Crystal & Space group & Case & Method & Adsorption energy of CO by HSE06+D4 [eV] \\
\hline
orthorhombic samarium scandium sulfide (SmScS$_3$) & Pnma & (101)-oriented surface & the study of adsorption in HSE06+D4 (starting from r²SCAN's structures) & -0.61 \\